First-principles data

DFT-r2SCAN gives YMnPd6 in P4/mmm, #123 an elastic tensor component C11 of 181 GPa, an elastic tensor component C12 of 127 GPa, an elastic tensor component C13 of 129 GPa, an elastic tensor component C33 of 183 GPa, an elastic tensor component C44 of 75.3 GPa and an elastic tensor component C66 of 70.1 GPa.